Computed values

Rb3Sr2PtO6 (space group C2/m); r2SCAN shifted to the HSE06 gap; theoretical absorption threshold measured from the band-gap energy 0.00 eV; direct optical absorption onset E_onset at 10 μm⁻¹ 1.30 eV; η_max of an ideal 0.5 μm thick solar cell (direct transitions only) 28.4 %
As2S2Se (space group P21/c); r2SCAN+rVV10 shifted to the HSE06 gap; theoretical absorption threshold measured from the band-gap energy 0.62 eV; direct optical absorption onset E_onset at 10 μm⁻¹ 2.84 eV; α at 589 nm (direct transitions only) 0.086 per μm; η_max of an ideal 0.5 μm thick solar cell (direct transitions only) 11.1 %
FeNi2O24P6Ti3 (space group R3); r2SCAN+U shifted to the HSE06 gap; theoretical absorption threshold measured from the band-gap energy 0.03 eV; direct optical absorption onset E_onset at 10 μm⁻¹ 1.08 eV; α at 589 nm (direct transitions only) 0.00 per μm; η_max of an ideal 0.5 μm thick solar cell (direct transitions only) 10.3 %
Br6HgIn5 (space group C2/m); r2SCAN+rVV10 shifted to the HSE06 gap; theoretical absorption threshold measured from the band-gap energy 0.07 eV; direct optical absorption onset E_onset at 10 μm⁻¹ 0.67 eV; α at 589 nm (direct transitions only) 4.1 per μm; η_max of an ideal 0.5 μm thick solar cell (direct transitions only) 15.2 %
AsSbSr2Zn (space group P21/m); r2SCAN+rVV10 shifted to the HSE06 gap; theoretical absorption threshold measured from the band-gap energy 0.68 eV; direct optical absorption onset E_onset at 10 μm⁻¹ 1.98 eV; α at 589 nm (direct transitions only) 19 per μm; η_max of an ideal 0.5 μm thick solar cell (direct transitions only) 15.7 %
Dy2Li2S6Zr (space group C2/m); r2SCAN shifted to the HSE06 gap (remark: 4f levels left out); theoretical absorption threshold measured from the band-gap energy 0.67 eV; direct optical absorption onset E_onset at 10 μm⁻¹ 3.43 eV; α at 589 nm (direct transitions only) 0.00 per μm; η_max of an ideal 0.5 μm thick solar cell (direct transitions only) 2.5 %
IrBr2Cl6 (space group C2/c); r2SCAN+rVV10 shifted to the HSE06 gap; theoretical absorption threshold measured from the band-gap energy 0.02 eV; α at 589 nm (direct transitions only) 4.3 per μm; η_max of an ideal 0.5 μm thick solar cell (direct transitions only) 29.8 %
Fe3Mg2Mo5O30Sr10 (space group P-1); r2SCAN+U shifted to the HSE06 gap; theoretical absorption threshold measured from the band-gap energy 0.26 eV; direct optical absorption onset E_onset at 10 μm⁻¹ 1.74 eV; α at 589 nm (direct transitions only) 1.5 per μm; η_max of an ideal 0.5 μm thick solar cell (direct transitions only) 17.8 %
C8H12Cl2N6O4 (space group C2/c); r2SCAN+rVV10 shifted to the HSE06 gap; theoretical absorption threshold measured from the band-gap energy 0.07 eV; direct optical absorption onset E_onset at 10 μm⁻¹ 2.59 eV; α at 589 nm (direct transitions only) 0.00 per μm; η_max of an ideal 0.5 μm thick solar cell (direct transitions only) 9.9 %
CsNbSe4Sr (space group P21/m); r2SCAN+rVV10 shifted to the HSE06 gap; theoretical absorption threshold measured from the band-gap energy 0.30 eV; direct optical absorption onset E_onset at 10 μm⁻¹ 2.91 eV; α at 589 nm (direct transitions only) 0.00 per μm; η_max of an ideal 0.5 μm thick solar cell (direct transitions only) 7.2 %
Y3ScS6 (space group P21/m); r2SCAN shifted to the HSE06 gap; theoretical absorption threshold measured from the band-gap energy 0.61 eV; direct optical absorption onset E_onset at 10 μm⁻¹ 3.45 eV; α at 589 nm (direct transitions only) 0.082 per μm; η_max of an ideal 0.5 μm thick solar cell (direct transitions only) 11.3 %
HfTiON2 (space group I4mm); r2SCAN shifted to the HSE06 gap; theoretical absorption threshold measured from the band-gap energy 0.40 eV; direct optical absorption onset E_onset at 10 μm⁻¹ 2.81 eV; α at 589 nm (direct transitions only) 0.00 per μm; η_max of an ideal 0.5 μm thick solar cell (direct transitions only) 9.6 %
CsCuTe (space group C2/m); r2SCAN+rVV10 shifted to the HSE06 gap; theoretical absorption threshold measured from the band-gap energy 0.61 eV; direct optical absorption onset E_onset at 10 μm⁻¹ 2.79 eV; α at 589 nm (direct transitions only) 0.81 per μm; η_max of an ideal 0.5 μm thick solar cell (direct transitions only) 18.9 %
ordered InI0.2Br0.8 (space group C2/m); r2SCAN+rVV10 shifted to the HSE06 gap; theoretical absorption threshold measured from the band-gap energy 0.10 eV; direct optical absorption onset E_onset at 10 μm⁻¹ 2.24 eV; α at 589 nm (direct transitions only) 7.4 per μm; η_max of an ideal 0.5 μm thick solar cell (direct transitions only) 27.5 %
Cl4HgTl4 (space group I4/m); r2SCAN shifted to the HSE06 gap + spin-orbit coupling; theoretical absorption threshold measured from the band-gap energy 0.23 eV; direct optical absorption onset E_onset at 10 μm⁻¹ 2.94 eV; α at 589 nm (direct transitions only) 0.00 per μm; η_max of an ideal 0.5 μm thick solar cell (direct transitions only) 10.1 %
FrHgF4 (space group C2/c); r2SCAN shifted to the HSE06 gap; theoretical absorption threshold measured from the band-gap energy 0.02 eV; direct optical absorption onset E_onset at 10 μm⁻¹ 2.28 eV; α at 589 nm (direct transitions only) 0.00 per μm; η_max of an ideal 0.5 μm thick solar cell (direct transitions only) 11.6 %
GdHgRbTe3 (space group Cmcm); r2SCAN+rVV10 shifted to the HSE06 gap; theoretical absorption threshold measured from the band-gap energy 0.20 eV; direct optical absorption onset E_onset at 10 μm⁻¹ 2.54 eV; α at 589 nm (direct transitions only) 4.3 per μm; η_max of an ideal 0.5 μm thick solar cell (direct transitions only) 24.3 %
Na3Sc3USe8 (space group R-3m); r2SCAN+rVV10 shifted to the HSE06 gap; theoretical absorption threshold measured from the band-gap energy 0.03 eV; direct optical absorption onset E_onset at 10 μm⁻¹ 3.72 eV; α at 589 nm (direct transitions only) 0.00 per μm; η_max of an ideal 0.5 μm thick solar cell (direct transitions only) 17.8 %
Be3EuO4 (space group P-62c); r2SCAN shifted to the HSE06 gap; theoretical absorption threshold measured from the band-gap energy 0.37 eV; direct optical absorption onset E_onset at 10 μm⁻¹ 2.95 eV; α at 589 nm (direct transitions only) 0.00 per μm; η_max of an ideal 0.5 μm thick solar cell (direct transitions only) 7.2 %
Cs2NpRh2S6 (space group C2/m); r2SCAN+rVV10 shifted to the HSE06 gap; theoretical absorption threshold measured from the band-gap energy 0.18 eV; direct optical absorption onset E_onset at 10 μm⁻¹ 2.70 eV; α at 589 nm (direct transitions only) 0.00 per μm; η_max of an ideal 0.5 μm thick solar cell (direct transitions only) 15.0 %
Sc2Se3 (space group P-31c); r2SCAN shifted to the HSE06 gap; theoretical absorption threshold measured from the band-gap energy 0.38 eV; direct optical absorption onset E_onset at 10 μm⁻¹ 2.55 eV; α at 589 nm (direct transitions only) 0.39 per μm; η_max of an ideal 0.5 μm thick solar cell (direct transitions only) 15.7 %
FrCuF5 (space group Immm); r2SCAN shifted to the HSE06 gap; theoretical absorption threshold measured from the band-gap energy 0.07 eV; direct optical absorption onset E_onset at 10 μm⁻¹ 2.57 eV; α at 589 nm (direct transitions only) 0.00 per μm; η_max of an ideal 0.5 μm thick solar cell (direct transitions only) 11.0 %
ClPoSb (space group P63mc); r2SCAN+rVV10 shifted to the HSE06 gap; theoretical absorption threshold measured from the band-gap energy 0.68 eV; direct optical absorption onset E_onset at 10 μm⁻¹ 2.10 eV; α at 589 nm (direct transitions only) 10 per μm; η_max of an ideal 0.5 μm thick solar cell (direct transitions only) 17.3 %
Bi2CuO4 (space group I4/mmm); r2SCAN shifted to the HSE06 gap; theoretical absorption threshold measured from the band-gap energy 0.10 eV; direct optical absorption onset E_onset at 10 μm⁻¹ 2.77 eV; α at 589 nm (direct transitions only) 0.00 per μm; η_max of an ideal 0.5 μm thick solar cell (direct transitions only) 18.0 %